[AM05] LiInSeS (space group I212121): ΔHf = -0.87 eV/atom
[r²SCAN with HSE06 band edges] wurtzite-stannite Cu2ZnGeS4, Mg(Cu), under the most favorable growth conditions for the defect: formation energy for EF in the middle of the band gap = 0.94 eV
[DFT (LDA)] Al7As5Sb2 (space group No. 8): calculated largest Eg near the Fermi energy = 0.597 eV, calculated HOMO-LUMO gap = 0.597 eV
[DFT-r2SCAN] Ba3GaO4F (space group No. 140): dimensionless Fröhlich hole–phonon coupling constant = 8.09, average longitudinal optical (LO) phonon energy = 42 meV
[r²SCAN+rVV10 with HSE06 band edges] CoAsS(010) deposited on PbSb2O6(10-12): valence-band edge of the film above that of the substrate = 0.92 eV, conduction-band edge of the film above that of the substrate = -0.51 eV
[r²SCAN+rVV10 shifted to the HSE06 gap] C4H3N5 (space group No. 14): static index of refraction (electronic only) = 1.84, high-frequency relative permittivity = 3.38, index of refraction at 589 nm = 1.89, birefringence in the long-wavelength limit = 0.468, birefringence Δn at 589 nm = 0.517, V-number = 21
[r²SCAN with the coupling to phonons] HfTa3Si2 (space group No. 42): γ (r2SCAN) = 10.68 mJ/(mol K²)
[r²SCAN+U] KCuPO4·H2O (space group No. 14): Néel temperature = 14 K, T_MFA = 60 K, Weiss constant θ = -61 K, width of the magnon spectrum = 31 meV, largest spin-wave velocity = 14 km s⁻¹
[DFT-r2SCAN] MnRh3 (space group Cmmm): manganese electric field gradient (Vzz) = 1.70 ×10²¹ V/m², asymmetry parameter of the electric field gradient at Mn = 0.16, abs(CQ) for Mn = 13.6 MHz, highest ν_NQR(Mn) = 4.06 MHz
[DFT-r2SCAN] Yb2SnNbO6 (space group No. 12): abs(m_spin) on Yb (SOC) = 0.40 μB, total ms (with SOC) = 0.74 μB per formula unit
[Boltzmann equation in PET-MAD, on a structure that the potential relaxed and DFT didn't] SrZnAsH (space group P3m1), temperature: 300, grain: 50: relative coherence contribution to the lattice thermal conductivity at 300 K (BTE, machine-learned potential) = 2.23 %, four-phonon scattering fraction for heat-carrying phonons at 300 K (BTE, MLIP) = 15.5 %, mean free path above which phonons carry half of the heat at 300 K (Boltzmann transport, machine-learned potential) = 19.6 nm, lattice thermal conductivity κa at 300 K (Boltzmann transport, ML potential) = 5.03 W/m-K, MLIP-BTE κl ∥ b at 300 K = 5.03 W/m-K, MLIP-based BTE lattice thermal conductivity along c at 300 K = 3.46 W/m-K
[DFT-HSE06] Fe3Pt2PdNi6 (space group No. 25): DOS within ~0.4 eV of EF = 0.243 states/eV per atom, spin polarization near EF = -18.56 %, maximum local spin moment = 3.635 μB